At the DFT-r2SCAN level, orthorhombic rubidium molybdenyl iodate (Pna2$_1$) shows an electron effective mass for density of states calculations of 5.7 m0, an effective density of states for electrons at T = 300 K of 3.4e+20 per cm³, a gap to the next-higher conduction band of 0.00 eV, a m$_h$ of 4.6 m0, an effective hole mass for density of states calculations of 5.3 m0 and a N$_v$ at 300 K of 3e+20 per cm³.

According to r²SCAN+rVV10, orthorhombic Ag$_3$NbTe$_2$Se$_2$ (Cmm2) has an electron effective mass for density of states calculations of 1.4 m0, an effective density of states for electrons at T = 300 K of 4.2e+19 per cm³, a gap to the next-higher conduction band of 0.33 eV, a m$_h$ of 0.55 m0, an effective hole mass for density of states calculations of 0.56 m0 and a N$_v$ at 300 K of 1e+19 per cm³.

According to DFT-r2SCAN, SrScO(AsO4) (C2/c) has an electron effective mass for density of states calculations of 0.52 m0, an effective density of states for electrons at T = 300 K of 9.4e+18 per cm³, a gap to the next-higher conduction band of 1.28 eV, a m$_h$ of 1.3 m0, an effective hole mass for density of states calculations of 6.9 m0 and a N$_v$ at 300 K of 4.5e+20 per cm³.

According to r²SCAN+rVV10, triclinic C$_{10}$H$_{13}$BiCl$_2$O$_2$ (P$\bar{1}$) has an electron effective mass for density of states calculations of 6.9 m0, an effective density of states for electrons at T = 300 K of 4.5e+20 per cm³, a gap to the next-higher conduction band of 0.15 eV, a m$_h$ of 4.3 m0, an effective hole mass for density of states calculations of 4.7 m0 and a N$_v$ at 300 K of 2.5e+20 per cm³.

According to r²SCAN+U, monoclinic CeBrCl$_2$ (P2$_1$/m) has an electron effective mass for density of states calculations of 34 m0, an effective density of states for electrons at T = 300 K of 5e+21 per cm³, an energy difference from the first conduction band to the next with the same spin of 0.00 eV, an energy separation to the opposite-spin conduction band minimum of 0.88 eV, a m$_h$ of 36 m0 and an effective hole mass for density of states calculations of 19 m0.

At the DFT-r2SCAN level, tetragonal CaLaH$_5$ (I4$_1$md) shows an electron effective mass for density of states calculations of 0.89 m0, an effective density of states for electrons at T = 300 K of 2.1e+19 per cm³, a gap to the next-higher conduction band of 2.07 eV, a m$_h$ of 0.46 m0, an effective hole mass for density of states calculations of 0.46 m0 and a N$_v$ at 300 K of 7.9e+18 per cm³.

At the r²SCAN+U+rVV10 level, tetragonal Rb$_4$Mn$_3$Cl$_{10}$ (I4/mmm) shows an electron effective mass for density of states calculations of 2.3 m0, an effective density of states for electrons at T = 300 K of 8.6e+19 per cm³, an energy difference from the first conduction band to the next with the same spin of 0.03 eV, a m$_h$ of 5.8 m0, an effective hole mass for density of states calculations of 4.8 m0 and a N$_v$ at 300 K of 2.6e+20 per cm³.

At the r²SCAN+rVV10 level, monoclinic C$_{14}$H$_8$O$_4$ (P2$_1$/c) shows an electron effective mass for density of states calculations of 3.6 m0, an effective density of states for electrons at T = 300 K of 1.7e+20 per cm³, a gap to the next-higher conduction band of 0.00 eV, a m$_h$ of 5.8 m0, an effective hole mass for density of states calculations of 12 m0 and a N$_v$ at 300 K of 1e+21 per cm³.